Calculated properties

## D022 VPt3 in I4/mmm, No. 139
r²SCAN+D4 results
remark: in its own antiferromagnetic order
magnetic moment: 0.00 μB/formula unit

## cubic K2Ge2O5 in P-43m, No. 215
r²SCAN results
magnetic moment: 0.00 μB/formula unit

## monoclinic Mg2MnNb2O8 in C2/c, No. 15
HSE06 results
magnetic moment: 0.00 μB/formula unit

## trigonal GeSi8As3 in P3m1, No. 156
HSE06 results
magnetic moment: 0.00 μB/formula unit

## trigonal Hf13C8N3S3 in P3m1, No. 156
r²SCAN results
magnetic moment: 0.00 μB/formula unit

## Heusler MnCoGa2
r²SCAN results
magnetic moment: 4.4 μB/formula unit

## tetragonal HgSnAs2 in I-42d, No. 122
r²SCAN+rVV10 results
magnetic moment: 0.00 μB/formula unit

## cubic CdZnCr4Se8 in F-43m, No. 216
r²SCAN results
magnetic moment: 12.00 μB/formula unit

## trigonal LiCdScF6 in P-31c, No. 163
r²SCAN results
magnetic moment: 0.00 μB/formula unit

## ScTi2VO6 in P1
r²SCAN+U results
magnetic moment: 0.00 μB/formula unit

## ThIn3 in Pm-3m
r²SCAN results
magnetic moment: 0.00 μB/formula unit

## orthorhombic ScWFe in Imma, No. 74
v2-sregTM results
remark: other calculations of this phase find no net moment
magnetic moment: 0.62 μB/formula unit

## cubic K2NaBiF6 in Fm-3m, No. 225
r²SCAN results
magnetic moment: 0.00 μB/formula unit

## LiTlMnCl4 in P21/m
r²SCAN+U+rVV10 results
magnetic moment: 0.00 μB/formula unit

## Mg6Ga2Ge in P-62m
r²SCAN results
magnetic moment: 0.00 μB/formula unit

## tetragonal Cu3Ga4Se8 in I-4m2, No. 119
r²SCAN+rVV10 results
magnetic moment: 0.00 μB/formula unit

## cubic CoCu in Pm-3m, No. 221
PBE results
remark: another spin order may be lower
magnetic moment: 1.49 μB/formula unit

## tetragonal USbTe in P4/nmm, No. 129
PBEsol results
magnetic moment: 2.50 μB/formula unit

## triclinic PdV2O6 in P-1, No. 2
r²SCAN results
magnetic moment: 0.00 μB/formula unit

## rhombohedral CaMgSn2S4 in R-3m, No. 166
r²SCAN+rVV10 results
magnetic moment: 0.00 μB/formula unit

## tetragonal Cd2GeSiAs4 in I-4, No. 82
r²SCAN+rVV10 results
magnetic moment: 0.00 μB/formula unit

## NaAlH4 in I41/a
HSE06 results
magnetic moment: 0.00 μB/formula unit

## orthorhombic W2MoS6 in Cmcm, No. 63
r²SCAN+D4 results
magnetic moment: 0.00 μB/formula unit

## tetragonal SrInSn2 in P4/mmm, No. 123
r²SCAN results
magnetic moment: 0.00 μB/formula unit

## MnFe2PtNi2 in P2/m
PBEsol results
remark: another spin order may be lower
magnetic moment: 9.88 μB/formula unit

## tetragonal SrSnN2 in I-42d, No. 122
PBE results
magnetic moment: 0.00 μB/formula unit

## tetragonal ZrTaSi in I4/mmm, No. 139
r²SCAN results
magnetic moment: 0.00 μB/formula unit

## orthorhombic Zn4Si2O7(OH)2·H2O in Imm2, No. 44
r²SCAN results
magnetic moment: 0.00 μB/formula unit

## Cs2Cu5Se4 in Cmcm
r²SCAN+rVV10 results
magnetic moment: 0.00 μB/formula unit

## MnFe5Pt2 in Pmmm
r²SCAN results
remark: another spin order may be lower
magnetic moment: 19.45 μB/formula unit

## monoclinic CuFeF3 in P21/c, No. 14
r²SCAN results
magnetic moment: 0.00 μB/formula unit

## rhombohedral Sn2Re6Se11 in R-3c, No. 167
r²SCAN results
magnetic moment: 0.00 μB/formula unit